First-principles data

GGA-PBEsol run on YScAuAg [F-43m] finished: cell volume = 334.7 Å³, number of formula units Z = 4
r²SCAN run on Ba2AuGa [P21/m] finished: unit-cell volume (Z = 2) = 275.0 Å³
GGA-PBEsol run on MgY2F8 [C2/m] finished: conventional cell volume (Z = 2) = 282.8 Å³, volume per atom = 12.85 Å³
GGA-PBEsol run on B6AlP5As2 [R3m] finished: volume of the conventional unit cell (hexagonal axes, Z = 3) = 544.8 Å³
GGA-PBEsol run on Hf2ZrSi3N8 [P1] finished: cell volume V (Z = 1) = 161.9 Å³
GGA-PBEsol run on BaAg2GaSn [Imm2] finished: conventional cell volume = 241.5 Å³, number of atoms in the cell = 10
AM05 run on CoIn4 [I4/mmm] finished: unit cell volume = 223.4 Å³, number of atoms in the cell = 10
r²SCAN run on LaAgO2 [R-3m] finished: conventional cell volume (hexagonal axes) = 188.6 Å³, number of atoms in the cell = 12
SevenNet-0 (machine-learned potential) run on SrBr2 [P42/mnm] finished: unit cell volume (Z = 2) = 241.1 Å³
GGA-PBEsol run on In5Al2N7 [C2] finished: unit cell volume = 387.9 Å³, number of atoms in the cell = 28
r²SCAN+rVV10 run on RuWO6 [P21] finished: cell volume (48 atoms) = 590.4 Å³, volume per atom = 12.30 Å³
PBE+D3(BJ) run on zinc-blende BP finished: conventional cell volume (Z = 4) = 91.77 Å³
PET-OMat-S (machine-learned potential) run on RhIr7 [Fm-3m] finished: volume of the unit cell = 462.3 Å³, number of formula units Z = 4
AM05 run on ZnSe finished: unit-cell volume (8 atoms) = 185.2 Å³, volume per atom = 23.15 Å³
HSE run on BaSrPCl [R3m] finished: unit cell volume (hexagonal axes, Z = 3) = 395.0 Å³
HSE run on Sr5Ta3SbO15 [P3m1] finished: volume of the unit cell = 321.1 Å³, number of atoms in the cell = 24
r²SCAN+U run on Bi7Ni4AsO24 [P2/c] finished: cell volume (Z = 2) = 877.7 Å³
PET-OMat-S (machine-learned potential) run on Zr2Co3Al [P63/mmc] finished: volume of the conventional unit cell (12 atoms) = 172.5 Å³
rev-vdW-DF2 run on LiCdBr3 [C2/m] finished: unit cell volume (20 atoms) = 586.7 Å³
PET-OMat-S (machine-learned potential) run on MgCu3O4 [Amm2] finished: conventional cell volume = 197.9 Å³, number of atoms in the cell = 16
r²SCAN+rVV10 run on TiTa2NbS2 [P4mm] finished: unit cell volume = 101.0 Å³, number of atoms in the cell = 6
HSE run on MgLa3O [Pm-3m] finished: conventional cell volume (5 atoms) = 134.8 Å³
GGA-PBE run on CuPt-ordered Ga2PAs finished: unit cell volume (hexagonal axes) = 267.3 Å³, number of formula units Z = 3, volume per atom = 22.27 Å³
GGA-PBEsol run on SrAu2P [I-4m2] finished: unit cell volume (Z = 2) = 179.0 Å³